{"compound": "Ba-Ca-Ni compound BaCaNi", "space_group": "C2/m", "method": "r2SCAN+rVV10", "Ba 5p electron count per atom (filled states)": 6.0, "DOS-weighted average of E − E_F over occupied Ba 5p states [eV]": -14.16, "Ni 3d electron count per atom (filled states)": 9.1, "DOS-weighted average of E − E_F over occupied Ni 3d states [eV]": -1.54}
{"compound": "sodium beryllium telluride (Na2BeTe2)", "space_group": "Ibam", "method": "r2SCAN+rVV10", "Te 5s electron count per atom (filled states)": 1.6, "occupied Te 5s band center relative to the valence band maximum [eV]": -10.20, "Te 5p electron count per atom (filled states)": 4.8, "occupied Te 5p band center relative to the valence band maximum [eV]": -1.61}
{"compound": "KMg2(HPO4)(PO4)·15H2O", "space_group": "P1", "method": "r2SCAN+rVV10", "O 2p electron count per atom (filled states)": 5.1, "occupied O 2p band center relative to the valence band maximum [eV]": -3.29}
{"compound": "C5H6IN3O2", "space_group": "P212121", "method": "r2SCAN+rVV10", "N 2p electron count per atom (filled states)": 3.0, "occupied N 2p band center relative to the valence band maximum [eV]": -7.03, "I 5p electron count per atom (filled states)": 5.7, "occupied I 5p band center relative to the valence band maximum [eV]": -0.27}
{"compound": "F3KOTe", "space_group": "P2_1", "method": "r2SCAN", "O 2p electron count per atom (filled states)": 5.0, "occupied O 2p band center relative to the valence band maximum [eV]": -0.81, "F 2p electron count per atom (filled states)": 5.6, "occupied F 2p band center relative to the valence band maximum [eV]": -2.88}
{"compound": "rubidium lithium thorium oxide (RbLiThO3)", "space_group": "Cmcm", "method": "r2SCAN", "Rb 4p electron count per atom (filled states)": 5.9, "occupied Rb 4p band center relative to the valence band maximum [eV]": -9.87, "Th 6d electron count per atom (filled states)": 1.5, "occupied Th 6d band center relative to the valence band maximum [eV]": -2.23, "Th 5f electron count per atom (filled states)": 0.7, "occupied Th 5f band center relative to the valence band maximum [eV]": -1.07}
{"compound": "Ca-In-Ga compound CaInGa4", "space_group": "P6/mmm", "method": "r2SCAN", "In 5s electron count per atom (filled states)": 1.1, "DOS-weighted average of E − E_F over occupied In 5s states [eV]": -5.08, "In 5p electron count per atom (filled states)": 1.8, "DOS-weighted average of E − E_F over occupied In 5p states [eV]": -4.63, "Ga 4s electron count per atom (filled states)": 1.2, "DOS-weighted average of E − E_F over occupied Ga 4s states [eV]": -5.89}
{"compound": "FrTiPo2", "space_group": "C2/c", "method": "r2SCAN+rVV10", "Ti 3d electron count per atom (filled states)": 2.8, "occupied Ti 3d band center relative to the valence band maximum [eV]": -1.25, "Po 6p electron count per atom (filled states)": 4.7, "occupied Po 6p band center relative to the valence band maximum [eV]": -1.89}
{"compound": "La-Co-In-Sn compound La3CoIn3Sn2", "space_group": "P-62m", "method": "r2SCAN", "Sn 5p electron count per atom (filled states)": 2.8, "DOS-weighted average of E − E_F over occupied Sn 5p states [eV]": -2.16}
{"compound": "Hg2PuF4", "space_group": "C2/m", "method": "r2SCAN+U", "Hg 5d electron count per atom (filled states)": 10, "DOS-weighted average of E − E_F over occupied Hg 5d states [eV]": -6.19, "Pu 6d electron count per atom (filled states)": 1.0, "DOS-weighted average of E − E_F over occupied Pu 6d states [eV]": -5.85, "Pu 5f electron count per atom (filled states)": 4.9, "DOS-weighted average of E − E_F over occupied Pu 5f states [eV]": -1.90}
{"compound": "Nb5Rh6Cu", "space_group": "Immm", "method": "r2SCAN", "Nb 4d electron count per atom (filled states)": 4.1, "DOS-weighted average of E − E_F over occupied Nb 4d states [eV]": -2.73, "Rh 4d electron count per atom (filled states)": 8.2, "DOS-weighted average of E − E_F over occupied Rh 4d states [eV]": -3.08, "Cu 3d electron count per atom (filled states)": 9.7, "DOS-weighted average of E − E_F over occupied Cu 3d states [eV]": -2.77}
{"compound": "CsRh2O4", "space_group": "Pmmn", "method": "r2SCAN", "Cs 5p electron count per atom (filled states)": 5.9, "DOS-weighted average of E − E_F over occupied Cs 5p states [eV]": -8.50, "Rh 4d electron count per atom (filled states)": 7.2, "DOS-weighted average of E − E_F over occupied Rh 4d states [eV]": -2.63, "O 2p electron count per atom (filled states)": 4.9, "DOS-weighted average of E − E_F over occupied O 2p states [eV]": -4.13}
{"compound": "Ca2O6SbY", "space_group": "R-3", "method": "r2SCAN", "O 2p electron count per atom (filled states)": 5.1, "occupied O 2p band center relative to the valence band maximum [eV]": -1.53}
{"compound": "Mg-Pd-Al compound MgPdAl", "space_group": "Imma", "method": "r2SCAN", "Pd 4d electron count per atom (filled states)": 9.4, "DOS-weighted average of E − E_F over occupied Pd 4d states [eV]": -3.68, "Al 3p electron count per atom (filled states)": 2.8, "DOS-weighted average of E − E_F over occupied Al 3p states [eV]": -3.34}
{"compound": "PdCu5Au6", "space_group": "Cmmm", "method": "r2SCAN", "Pd 4d electron count per atom (filled states)": 9.5, "DOS-weighted average of E − E_F over occupied Pd 4d states [eV]": -2.51, "Cu 3d electron count per atom (filled states)": 9.8, "DOS-weighted average of E − E_F over occupied Cu 3d states [eV]": -2.45, "Au 5d electron count per atom (filled states)": 9.7, "DOS-weighted average of E − E_F over occupied Au 5d states [eV]": -4.75}
{"compound": "Zr-Co-Ni compound Zr5Co4Ni", "space_group": "P4/mmm", "method": "r2SCAN", "Zr 4d electron count per atom (filled states)": 3.2, "DOS-weighted average of E − E_F over occupied Zr 4d states [eV]": -2.44, "Co 3d electron count per atom (filled states)": 7.7, "DOS-weighted average of E − E_F over occupied Co 3d states [eV]": -2.50, "Ni 3d electron count per atom (filled states)": 8.8, "DOS-weighted average of E − E_F over occupied Ni 3d states [eV]": -2.29}
{"compound": "Ba7In2N2Sb", "space_group": "Cmmm", "method": "r2SCAN+rVV10", "Sb 5s electron count per atom (filled states)": 1.8, "DOS-weighted average of E − E_F over occupied Sb 5s states [eV]": -8.71, "Sb 5p electron count per atom (filled states)": 4.8, "DOS-weighted average of E − E_F over occupied Sb 5p states [eV]": -1.96, "N 2p electron count per atom (filled states)": 4.8, "DOS-weighted average of E − E_F over occupied N 2p states [eV]": -1.50}
{"compound": "C12H13N3", "space_group": "P-1", "method": "r2SCAN+rVV10", "C 2p electron count per atom (filled states)": 2.7, "occupied C 2p band center relative to the valence band maximum [eV]": -5.47, "H 1s electron count per atom (filled states)": 0.6, "occupied H 1s band center relative to the valence band maximum [eV]": -5.64, "N 2p electron count per atom (filled states)": 3.4, "occupied N 2p band center relative to the valence band maximum [eV]": -4.28}
{"compound": "barium americium tantalum oxide (Ba3AmTa2O9)", "space_group": "P-3m1", "method": "r2SCAN", "Ba 5p electron count per atom (filled states)": 5.9, "DOS-weighted average of E − E_F over occupied Ba 5p states [eV]": -14.58, "Am 6d electron count per atom (filled states)": 1.1, "DOS-weighted average of E − E_F over occupied Am 6d states [eV]": -5.91, "Am 5f electron count per atom (filled states)": 6.7, "DOS-weighted average of E − E_F over occupied Am 5f states [eV]": -0.33}
{"compound": "Br2Cl4Rb2Te", "space_group": "I4/m", "method": "r2SCAN+rVV10", "Rb 4p electron count per atom (filled states)": 6.0, "occupied Rb 4p band center relative to the valence band maximum [eV]": -9.66, "Te 5s electron count per atom (filled states)": 2.0, "occupied Te 5s band center relative to the valence band maximum [eV]": -10.75, "Te 5p electron count per atom (filled states)": 2.7, "Br 4p electron count per atom (filled states)": 5.4}
{"compound": "Mg6Ga5Bi", "space_group": "Cmmm", "method": "r2SCAN", "Ga 4s electron count per atom (filled states)": 1.5, "DOS-weighted average of E − E_F over occupied Ga 4s states [eV]": -5.99, "Ga 4p electron count per atom (filled states)": 2.8, "DOS-weighted average of E − E_F over occupied Ga 4p states [eV]": -3.07, "Bi 6s electron count per atom (filled states)": 1.9, "DOS-weighted average of E − E_F over occupied Bi 6s states [eV]": -11.26}
{"compound": "platinum indium arsenide (Pt8In2As)", "space_group": "P4/mmm", "method": "r2SCAN", "Pt 5d electron count per atom (filled states)": 9.0, "DOS-weighted average of E − E_F over occupied Pt 5d states [eV]": -3.15, "In 5s electron count per atom (filled states)": 1.1, "DOS-weighted average of E − E_F over occupied In 5s states [eV]": -6.58, "In 5p electron count per atom (filled states)": 2.1, "DOS-weighted average of E − E_F over occupied In 5p states [eV]": -4.66}
{"compound": "KLuO8Se2", "space_group": "R-3", "method": "r2SCAN", "Se 4p electron count per atom (filled states)": 1.4, "occupied Se 4p band center relative to the valence band maximum [eV]": -5.17, "O 2p electron count per atom (filled states)": 4.9, "occupied O 2p band center relative to the valence band maximum [eV]": -1.97}
{"compound": "Y-Mg-Ru-Zn compound Y4MgRu2Zn", "space_group": "R-3m", "method": "r2SCAN", "Y 4d electron count per atom (filled states)": 2.3, "DOS-weighted average of E − E_F over occupied Y 4d states [eV]": -1.76, "Ru 4d electron count per atom (filled states)": 7.6, "DOS-weighted average of E − E_F over occupied Ru 4d states [eV]": -1.67, "Zn 3d electron count per atom (filled states)": 9.9, "DOS-weighted average of E − E_F over occupied Zn 3d states [eV]": -7.41}